Computed values

r²SCAN run on Ba2Cu2US5 (C2/m, No. 12) finished: density = 5.66 g/cm³, cohesive energy = 4.92 eV/atom
r²SCAN run on RaCaGe (Pnma, No. 62) finished: density = 5.35 g/cm³, energy above competing phases = 23 meV/atom, cohesive energy = 3.10 eV/atom
r²SCAN run on BeTe (P4/nmm, No. 129) finished: density = 4.48 g/cm³, energy above competing phases = 124 meV/atom, cohesive energy = 3.38 eV/atom; vs measured: BeTe (F-43m): cohesive energy = 661 kJ/mol (heats of formation); BeTe (zincblende, F-43m): density = 5.09 g/cm³ (calculated density)
GGA-PBE run on Gd3Mg2Au5 (R-3m) finished: density = 11.30 g/cm³, energy above competing phases = 12 meV/atom, cohesive energy = 3.70 eV/atom, states at Fermi level = 0.61 per eV per atom
r²SCAN run on KN3 (C2/m, No. 12) finished: density = 2.02 g/cm³, energy above competing phases = 23 meV/atom, cohesive energy = 3.97 eV/atom; vs measured: KN3 (I4/mcm): density = 2.038 g/cm³
r2SCAN+U run on K2Ni3F9 (Cmmm, No. 65) finished: density = 3.89 g/cm³, energy above competing phases = 48 meV/atom, states at Fermi level = 0.14 per eV per atom
r²SCAN run on OsPS (P21/c) finished: density = 9.23 g/cm³, cohesive energy = 5.39 eV/atom; vs measured: density = 9.24 g/cm³ (arsenopyrite type, 298 K, X-ray density)
GGA-PBE run on Y5Rh4C8Cl2 (Amm2, No. 38) finished: density = 5.17 g/cm³, energy above competing phases = 106 meV/atom, cohesive energy = 6.37 eV/atom, states at Fermi level = 0.25 per eV per atom
r²SCAN run on KAsH2 (P21/m, No. 11) finished: density = 2.24 g/cm³, energy above competing phases = -1 meV/atom
GGA-PBE run on Zr2ZnB2 (P-6m2, No. 187) finished: density = 6.21 g/cm³, energy above competing phases = 98 meV/atom, cohesive energy = 5.83 eV/atom, states at Fermi level = 0.57 per eV per atom
GGA-PBEsol run on Cs2PdH2 (I4/mmm) finished: density = 4.88 g/cm³
r2SCAN+rVV10 run on InSbTe3 (P21/m, No. 11) finished: density = 6.40 g/cm³, cohesive energy = 2.85 eV/atom, states at Fermi level = 0.042 per eV per atom
GGA-PBEsol run on NbB2 (I41/amd, No. 141) finished: density = 6.98 g/cm³, states at Fermi level = 0.34 per eV per atom; vs measured: NbB2 (ε, hexagonal, P6/mmm): density = 7 g/cm³ (theoretical density from lattice)
r2SCAN+U run on MnSbO4 (P21/c, No. 14) finished: density = 5.91 g/cm³
r²SCAN run on YC7I2 (C2/m, No. 12) finished: density = 3.98 g/cm³, energy above competing phases = 49 meV/atom, cohesive energy = 6.44 eV/atom, states at Fermi level = 0.13 per eV per atom
r²SCAN run on AuSbTe (C2/c, No. 15) finished: density = 8.70 g/cm³, cohesive energy = 2.88 eV/atom
r2SCAN+rVV10 run on BiPoF (P3m1, No. 156) finished: density = 9.36 g/cm³, energy above competing phases = 122 meV/atom, cohesive energy = 3.11 eV/atom
r2SCAN+rVV10 run on SnB2O3F2 (P3, No. 143) finished: density = 4.56 g/cm³, energy above competing phases = 59 meV/atom, cohesive energy = 5.81 eV/atom
r2SCAN+rVV10 run on CsAgBr2 (P3221, No. 154) finished: density = 4.34 g/cm³, cohesive energy = 2.93 eV/atom
r²SCAN run on CrS (P4/nmm, No. 129) finished: density = 1.45 g/cm³, cohesive energy = 3.92 eV/atom; vs measured: CrS (phase not stated): density = 3.97 g/cm³ (powder), cohesive energy = 824 kJ/mol (heats of formation)
r2SCAN+rVV10 run on Ag2Th2O5 (C2/m) finished: density = 7.71 g/cm³, energy above competing phases = 270 meV/atom, cohesive energy = 6.31 eV/atom
r²SCAN run on wurtzite-derived Zn2PN3 finished: density = 5.40 g/cm³, energy above competing phases = -202 meV/atom, cohesive energy = 4.00 eV/atom
r²SCAN run on Sc3Si5 (P-62m, No. 189) finished: density = 3.42 g/cm³, energy above competing phases = 26 meV/atom, cohesive energy = 5.05 eV/atom, states at Fermi level = 0.40 per eV per atom
r²SCAN run on ThTa9 (P4/nmm, No. 129) finished: density = 15.96 g/cm³, energy above competing phases = 63 meV/atom, cohesive energy = 7.70 eV/atom, states at Fermi level = 1.28 per eV per atom
r²SCAN run on CsSnBr3 (P-1, No. 2) finished: density = 4.12 g/cm³, energy above competing phases = 7 meV/atom, cohesive energy = 2.94 eV/atom
HSE run on SrCaZnBiAs (P3m1, No. 156) finished: density = 5.56 g/cm³, energy above competing phases = 197 meV/atom
r²SCAN run on SrGeO3 (P63/mmc, No. 194) finished: density = 5.90 g/cm³, energy above competing phases = 97 meV/atom, cohesive energy = 5.26 eV/atom; vs measured: SrGeO3 (triclinic, P-1): density = 4.47 g/cm³ (direct density measurement)
r²SCAN run on ordered Sr1.25Ca0.75Si (Pm, No. 6) finished: density = 2.99 g/cm³, energy above competing phases = 4 meV/atom, cohesive energy = 3.35 eV/atom
r²SCAN run on Li8ThO6 (R-3, No. 148) finished: density = 4.18 g/cm³, energy above competing phases = 59 meV/atom, cohesive energy = 4.74 eV/atom
r²SCAN run on Na2Au (I4/mcm, No. 140) finished: density = 5.40 g/cm³, energy above competing phases = -13 meV/atom, cohesive energy = 2.14 eV/atom, states at Fermi level = 0.29 per eV per atom
r²SCAN run on Sr2GaGe (Amm2, No. 38) finished: density = 4.42 g/cm³, energy above competing phases = 16 meV/atom, states at Fermi level = 0.34 per eV per atom
r²SCAN run on LiAl(CN2)2 (C2/c, No. 15) finished: density = 2.40 g/cm³, energy above competing phases = 16 meV/atom, cohesive energy = 5.58 eV/atom